DFT results

## MgCrRh4Ga2 (P4/mmm)
r²SCAN+rVV10 results
unit cell volume (8 atoms): 108.4 Å³
volume per atom: 13.55 Å³

## NaCrGeS3 (P21/m)
r²SCAN+rVV10 results
unit cell volume (Z = 2): 237.8 Å³

## NaAg2TlSe2 (P-3m1)
DFT-r2SCAN results
volume of the unit cell (6 atoms): 146.1 Å³

## hcp magnesium (P63/mmc)
r²SCAN0 results
cell volume: 45.10 Å³
number of atoms in the cell: 2

## Y6IrSe12 (R-3)
MACE-MPA-0 (machine-learned potential) results
cell volume (hexagonal axes, 57 atoms): 1509 Å³
volume per atom: 26.47 Å³

## C16H13Cl (P-1)
r²SCAN+rVV10 results
unit cell volume (Z = 2): 583.2 Å³

## CsGeBiI6 (P312)
PET-OMat-S+D3(BJ) (machine-learned potential) results
remark: doubtful: it relaxed to a cell whose proportions differ from the given one's by over 8%
unit cell volume (9 atoms): 433.2 Å³

## Mn4Fe4Co7Si5 (R3m)
DFT-r2SCAN results
unit cell volume (hexagonal axes): 659.4 Å³
number of formula units Z: 3

## Ba3Ir (Cmmm)
r²SCAN+rVV10 results
conventional cell volume: 389.8 Å³
number of atoms in the cell: 8
volume per atom: 48.73 Å³

## NiSn2Pb2 (Immm)
PET-OMat-S (machine-learned potential) results
cell volume V: 263.2 Å³
number of atoms in the cell: 10

## Mg2ScZn (F-43m)
MS2 results
unit cell volume (16 atoms): 312.4 Å³

## Zn4TeSe3 (P-43m)
DFT-PBEsol results
unit cell volume: 190.1 Å³
number of formula units Z: 1

## tantalum pentoxide (Pbam)
DFT-PBE results
unit cell volume: 251.7 Å³
number of atoms in the cell: 14
volume per atom: 17.98 Å³

## InScAl3N5 (R3m)
DFT-HSE06 results
unit cell volume (hexagonal axes): 364.6 Å³
number of formula units Z: 3
volume per atom: 12.15 Å³

## NiZr6Br15 (Im-3m)
r²SCAN+rVV10 results
volume of the unit cell (44 atoms): 1215 Å³

## Sr2HfO4 (Pbam)
PET-MAD-S 1.6+D3(BJ) (machine-learned potential) results
unit cell volume (Z = 2): 205.5 Å³

## AgIn2AsS2 (I-4m2)
DFT-r2SCAN results
unit cell volume (Z = 2): 310.6 Å³

## wurtzite CdS (P63mc)
DFT-r2SCAN results
unit cell volume (Z = 2): 101.9 Å³

## Zr3NiCu2Al3 (P-62m)
DFT-r2SCAN results
cell volume (Z = 1): 146.3 Å³

## Ag2HgSnSe2S2 (C2)
r²SCAN+rVV10 results
cell volume: 411.7 Å³
number of atoms in the cell: 16
volume per atom: 25.73 Å³

## TiCrO3 (R-3)
DFT-PBE results
volume of the conventional unit cell (hexagonal axes, Z = 6): 305.2 Å³

## Gd2SiWO8 (I-4)
MACE-MPA-0 (machine-learned potential) results
conventional cell volume (Z = 2): 297.2 Å³

## Ce4AuCdCu2 (Pmmm)
DFT-PBE results
cell volume V: 180.8 Å³
number of formula units Z: 1

## PbSi5N8 (R-3m)
GFN1-xTB (tight binding) results
cell volume (hexagonal axes, 42 atoms): 409.6 Å³

## RbMnCl3 (P4/mbm)
DFT-r2SCAN results
remark: not the ground state
unit cell volume: 257.7 Å³
number of atoms in the cell: 10
volume per atom: 25.77 Å³

## MgCdTe2 (Cm)
WC results
unit cell volume: 273.3 Å³
number of formula units Z: 2

## lanthanum lutetium oxide (P3m1)
SevenNet-0 (machine-learned potential) results
cell volume (Z = 1): 73.78 Å³

## Rb5SnP3 (Pnma)
r²SCANh results
volume of the conventional unit cell (Z = 4): 1317 Å³

## Cu2BeSnSe4 (I-4)
HSE06+D3 results
unit-cell volume: 331.5 Å³
number of atoms in the cell: 16
volume per atom: 20.72 Å³

## FeTiSbO6 (P42nm)
r²SCAN+U results
unit cell volume: 196.0 Å³
number of formula units Z: 2

## InGaB2As4 (Amm2)
DFT-PBEsol results
volume of the unit cell: 303.1 Å³
number of formula units Z: 2

## CsCl-type MgAg
DFT-r2SCAN results
cell volume V (2 atoms): 35.84 Å³